Computed values

tetragonal La₂Pd₄CuGe₃ (space group P-4m2) was studied in DFT-r2SCAN, where its bare conduction-electron plasma energy Ep equals 4.22 eV, its minimum Drude plasma frequency over polarization directions equals 3.46 eV, its first (lowest) plasmon energy equals 12.91 eV, its quasi-static Q_LSPR (−ε1/ε2) at 633 nm equals 0.12, its solar absorptance at zero transmittance equals 42 % and its visible light transmittance of a 10 nm film equals 34 %. Within DFT-r2SCAN, tetragonal SrMgInSn₂ (space group I-4m2) is found to have a bare conduction-electron plasma energy Ep of 4.41 eV, a minimum Drude plasma frequency over polarization directions of 3.38 eV, a first (lowest) plasmon energy of 11.67 eV, a solar absorptance at zero transmittance of 45 %, a visible light transmittance of a 10 nm film of 21 % and a width of the hyperbolic frequency range of 0.00 eV. Within DFT-r2SCAN, Ag5InSn (space group P4/mmm) is found to have a bare conduction-electron plasma energy Ep of 7.64 eV, a minimum Drude plasma frequency over polarization directions of 7.54 eV, a first (lowest) plasmon energy of 8.43 eV, a quasi-static Q_LSPR (−ε1/ε2) at 633 nm of 1.4, a solar absorptance at zero transmittance of 20 % and a visible light transmittance of a 10 nm film of 37 %. orthorhombic CaAgGa (space group Pnma) was studied in DFT-r2SCAN, where its bare conduction-electron plasma energy Ep equals 4.08 eV, its minimum Drude plasma frequency over polarization directions equals 3.38 eV, its first (lowest) plasmon energy equals 11.93 eV, its quasi-static Q_LSPR (−ε1/ε2) at 633 nm equals 0.24, its solar absorptance at zero transmittance equals 36 % and its visible light transmittance of a 10 nm film equals 25 %. orthorhombic Y₄PS₃ (space group Cmmm) was studied in DFT-r2SCAN, where its bare conduction-electron plasma energy Ep equals 5.18 eV, its minimum Drude plasma frequency over polarization directions equals 4.76 eV, its first (lowest) plasmon energy equals 2.38 eV, its above-plasmon transparency window width equals 0.19 eV, its quasi-static Q_LSPR (−ε1/ε2) at 633 nm equals 2.8 and its solar absorptance at zero transmittance equals 33 %. orthorhombic Sr₂IrGe (space group Amm2) was studied in DFT-r2SCAN, where its bare conduction-electron plasma energy Ep equals 3.45 eV, its minimum Drude plasma frequency over polarization directions equals 1.66 eV, its first (lowest) plasmon energy equals 6.98 eV, its quasi-static Q_LSPR (−ε1/ε2) at 633 nm equals 0.19 and its solar absorptance at zero transmittance equals 51 %. Within DFT-r2SCAN, orthorhombic Y₃RuIn (space group Fmmm) is found to have a bare conduction-electron plasma energy Ep of 2.54 eV, a minimum Drude plasma frequency over polarization directions of 2.41 eV, a first (lowest) plasmon energy of 12.33 eV, a quasi-static Q_LSPR (−ε1/ε2) at 633 nm of 0.05, a solar absorptance at zero transmittance of 43 % and a visible light transmittance of a 10 nm film of 26 %. VPt7 (space group I4/mmm) was studied in DFT-r2SCAN, where its bare conduction-electron plasma energy Ep equals 4.60 eV, its minimum Drude plasma frequency over polarization directions equals 3.42 eV, its quasi-static Q_LSPR (−ε1/ε2) at 633 nm equals 0.72, its solar absorptance at zero transmittance equals 26 %, its visible light transmittance of a 10 nm film equals 15 % and its width of the hyperbolic frequency range equals 0.00 eV. Within DFT-r2SCAN, NbCoNiB2 (space group I-4m2) is found to have a bare conduction-electron plasma energy Ep of 5.39 eV, a minimum Drude plasma frequency over polarization directions of 4.52 eV, a first (lowest) plasmon energy of 21.32 eV, a quasi-static Q_LSPR (−ε1/ε2) at 633 nm of 0.20, a solar absorptance at zero transmittance of 39 % and a visible light transmittance of a 10 nm film of 23 %. tetragonal Sc₂CrAuC (space group P4/mmm) was studied in DFT-r2SCAN, where its bare conduction-electron plasma energy Ep equals 3.69 eV, its minimum Drude plasma frequency over polarization directions equals 3.14 eV, its first (lowest) plasmon energy equals 13.73 eV, its solar absorptance at zero transmittance equals 51 %, its visible light transmittance of a 10 nm film equals 34 % and its width of the hyperbolic frequency range equals 0.00 eV. Within DFT-r2SCAN, tetragonal SrCu₂Ge₂ (space group I4/mmm) is found to have a bare conduction-electron plasma energy Ep of 5.83 eV, a minimum Drude plasma frequency over polarization directions of 5.34 eV, a first (lowest) plasmon energy of 13.86 eV, a solar absorptance at zero transmittance of 44 %, a visible light transmittance of a 10 nm film of 39 % and a width of the hyperbolic frequency range of 0.00 eV. Within r2SCAN+rVV10, monoclinic Ag₅PdTe₆ (space group C2/m) is found to have a bare conduction-electron plasma energy Ep of 4.29 eV, a minimum Drude plasma frequency over polarization directions of 3.36 eV, a first (lowest) plasmon energy of 2.74 eV, an above-plasmon transparency window width of 0.00 eV, a quasi-static Q_LSPR (−ε1/ε2) at 633 nm of 1.5 and a solar absorptance at zero transmittance of 31 %. hexagonal Pt₃B (space group P6₃22) was studied in DFT-r2SCAN, where its bare conduction-electron plasma energy Ep equals 5.46 eV, its minimum Drude plasma frequency over polarization directions equals 5.03 eV, its first (lowest) plasmon energy equals 22.02 eV, its quasi-static Q_LSPR (−ε1/ε2) at 633 nm equals 0.30, its solar absorptance at zero transmittance equals 36 % and its visible light transmittance of a 10 nm film equals 26 %. Nb3BAs (space group Cmcm) was studied in DFT-r2SCAN, where its bare conduction-electron plasma energy Ep equals 3.76 eV, its minimum Drude plasma frequency over polarization directions equals 3.53 eV, its first (lowest) plasmon energy equals 21.03 eV, its solar absorptance at zero transmittance equals 43 %, its visible light transmittance of a 10 nm film equals 22 % and its width of the hyperbolic frequency range equals 0.00 eV. Within DFT-r2SCAN, CaAuGa5 (space group P4/mmm) is found to have a bare conduction-electron plasma energy Ep of 6.41 eV, a minimum Drude plasma frequency over polarization directions of 5.63 eV, a first (lowest) plasmon energy of 13.59 eV, a quasi-static Q_LSPR (−ε1/ε2) at 633 nm of 0.55, a solar absorptance at zero transmittance of 27 % and a visible light transmittance of a 10 nm film of 17 %. tetragonal MnPtZnGa (space group I-4m2) was studied in DFT-r2SCAN, where its bare conduction-electron plasma energy Ep equals 3.58 eV, its minimum Drude plasma frequency over polarization directions equals 3.24 eV, its first (lowest) plasmon energy equals 15.93 eV, its solar absorptance at zero transmittance equals 44 %, its visible light transmittance of a 10 nm film equals 16 % and its width of the hyperbolic frequency range equals 0.00 eV.